First-principles data

formula & symmetry & method & result \\
\hline
AgGaSe2 & Aem2 & DFT-r2SCAN & volume of the unit cell (Z = 8) 803.5 Å³ \\
beta-MoGe2 & I4/mmm & r²SCAN+SOC & volume of the unit cell (Z = 2) 90.24 Å³; volume per atom 15.04 Å³ \\
Sr3SSe2 & Immm & MACE-MPA-0+D3(BJ) (machine-learned potential) & volume of the unit cell 348.1 Å³; number of atoms in the cell 12; volume per atom 29.01 Å³ \\
SbAsP2Se6 & Cm & vdW-DF-cx & volume of the unit cell 458.6 Å³; number of atoms in the cell 20 \\
GaAl2B3N6 & Amm2 & PET-OMAD-S+D3(BJ) (machine-learned potential) & volume of the unit cell 225.4 Å³; number of formula units Z 2; volume per atom 9.390 Å³ \\
WGeSi & Fdd2 & DFT-PBEsol & volume of the unit cell 339.3 Å³; number of atoms in the cell 24 \\
Hf6GaPb & Pm-3 & DFT-PBE & volume of the unit cell 172.4 Å³; number of formula units Z 1; volume per atom 21.55 Å³ \\
PbHfGeO5 & P-1 & DFT-r2SCAN & volume of the unit cell (Z = 2) 224.5 Å³ \\
ScPS & P4/nmm & DFT-HSE06 & volume of the unit cell 98.27 Å³; number of atoms in the cell 6 \\
BaF2 & P63/mmc & DFT-r2SCAN & volume of the unit cell (6 atoms) 100.4 Å³ \\
CaTeBrF & P4/nmm & r²SCAN+rVV10 & volume of the unit cell (8 atoms) 192.3 Å³ \\
Hf3Zr3CoSb2 & P-62m & SG4 & volume of the unit cell 182.5 Å³; number of atoms in the cell 9; volume per atom 20.28 Å³ \\
Ir3Co4 & I4/mmm & PET-OMat-S (machine-learned potential) & volume of the unit cell 175.7 Å³; number of formula units Z 2; volume per atom 12.55 Å³ \\
YAlGe & P-6m2 & PET-OMat-S (machine-learned potential) & volume of the unit cell (Z = 1) 62.63 Å³ \\
Cu3TiSe4 & P-43m & DFT-r2SCAN & volume of the unit cell (8 atoms) 178.4 Å³ \\
Mg20BeSe20S & P1 & HSEsol & volume of the unit cell (42 atoms) 1057 Å³ \\
Ba2AlSbS5 & Pnma & HSEsol & volume of the unit cell 948.6 Å³; number of formula units Z 4 \\
KFeNiF5 & Imma & PBE+U & volume of the unit cell 498.2 Å³; number of formula units Z 4 \\
Ag3InF6 & P21/c & DFT-r2SCAN & volume of the unit cell (20 atoms) 296.0 Å³ \\
PtVSi & P63/mmc & MACE-MPA-0 (machine-learned potential) & volume of the unit cell 81.73 Å³; number of atoms in the cell 6 \\
IrRu3Cu2 & P-3m1 & DFT-HSE06 & volume of the unit cell 158.4 Å³; number of formula units Z 2; volume per atom 13.20 Å³ \\
cubic PbHfO3 & Pm-3m & SevenNet-l3i5 (machine-learned potential) & volume of the unit cell (Z = 1) 71.77 Å³ \\
YPt2In7 & I4/mmm & DFT-r2SCAN & volume of the unit cell (Z = 2) 457.0 Å³; volume per atom 22.85 Å³ \\
Sr3Au4Al4 & I-43m & DFT-PBEsol & volume of the unit cell (Z = 2) 507.1 Å³ \\
Th2S3 & Pnma & RPBE & volume of the unit cell 477.0 Å³; number of atoms in the cell 20 \\
WRu2In & P4/mmm & vdW-DF3-opt1 & volume of the unit cell (Z = 1) 62.38 Å³ \\
BaTa2O6 & Pbam & r²SCANh & volume of the unit cell 248.0 Å³; number of formula units Z 2; volume per atom 13.78 Å³ \\
wurtzite AlSb & - & r²SCAN+rVV10 & volume of the unit cell 117.3 Å³; number of atoms in the cell 4; volume per atom 29.32 Å³ \\
ordered W0.75Mo0.25S1.25Se0.75 & Pm & rev-vdW-DF2 & volume of the unit cell 228.3 Å³; number of atoms in the cell 12 \\
Sr2Ir3PtSb4 & P-4m2 & DFT-r2SCAN & volume of the unit cell (Z = 1) 224.9 Å³ \\
Sc3Tl2InSe6 & C2/m & r²SCAN+rVV10 & volume of the unit cell (Z = 2) 610.7 Å³; volume per atom 25.45 Å³ \\
C3H6O & P21/c & r²SCAN+rVV10 & volume of the unit cell (40 atoms) 322.2 Å³ \\